Crystal; Space group; System; Method; Cleavage energy per unit area [meV Å⁻²]; Azimuthally averaged tensile surface stress [N/m]
monoclinic Al₄(P₂S₆)₃ (001); No. 5; 9 S termination above 3 P; r²SCAN+rVV10; 17.5; -0.1
orthorhombic CrOBr (001); No. 59; Br termination above Cr; r²SCAN+U+rVV10; 17.2; 0.0
monoclinic CaSb₂O₄ (100); No. 12; Sb termination above SbO₂; r²SCAN+rVV10; 20.4; -0.1